glassy Si-C (9 at.% C, balance Si, 2.411 g/cc) by r²SCAN (remark: a learned potential made the glass) => zero-frequency dielectric constant 18.228
glassy Hf0.66Ta0.28Ti0.06O2.14 by r²SCAN (remark: a learned potential made the glass) => zero-frequency dielectric constant 18.738
amorphous In79Ga13Al8 oxide by r²SCAN (remark: a learned potential made the glass) => zero-frequency dielectric constant 15.7
glassy Ga0.55Zn0.45O1.28 by r²SCAN (remark: a learned potential made the glass) => zero-frequency dielectric constant 13.082
amorphous Ta67Ba33 oxide by r²SCAN (remark: a learned potential made the glass) => zero-frequency dielectric constant 13.674
glassy Ta0.76Ga0.13Nb0.11Ox by r²SCAN (remark: a learned potential made the glass) => zero-frequency dielectric constant 17.221
glassy Si0.6Al0.18Zr0.13Mg0.09O1.82 by r²SCAN (remark: a learned potential made the glass) => zero-frequency dielectric constant 6.221
glassy aluminum silicon oxynitride (Al0.61Si0.39O1.071N0.416) by r²SCAN (remark: a learned potential made the glass) => zero-frequency dielectric constant 8.234
glassy Ta0.85Ti0.15Ox by r²SCAN (remark: a learned potential made the glass) => zero-frequency dielectric constant 22.276
amorphous Ge22In9Te69 by r²SCAN (remark: a learned potential made the glass) => zero-frequency dielectric constant 29.080
glassy silicon lanthanum oxynitride (Si0.63La0.37O1.105N0.473) by r²SCAN (remark: a learned potential made the glass) => zero-frequency dielectric constant 13.0
glassy Sn0.63Ga0.32Zn0.05O1.79 by r²SCAN (remark: a learned potential made the glass) => zero-frequency dielectric constant 14.040
glassy silicon zirconium oxynitride (Si0.78Zr0.22O0.781N0.813) by r²SCAN (remark: a learned potential made the glass) => zero-frequency dielectric constant 9.319
glassy hafnium silicon oxynitride (Hf0.76Si0.24O1.381N0.413) by r²SCAN (remark: a learned potential made the glass) => zero-frequency dielectric constant 16.0
glassy S0.48Ge0.2As0.17Si0.15 by r²SCAN (remark: a learned potential made the glass) => zero-frequency dielectric constant 9.825
glassy Se0.6Sb0.29Ge0.11 by r²SCAN (remark: a learned potential made the glass) => zero-frequency dielectric constant 18.8